According to r2SCAN, Nb substituting for La (site 1 of 2) in cubic La2O3 (space group Ia-3) (1 in 16) (remark: doubtful: the moment doesn't fit the electron count, so bands are partly filled on this k-mesh) has a net spin moment of the cell of 1.035 μB and a largest spin moment on one atom of 0.537 μB.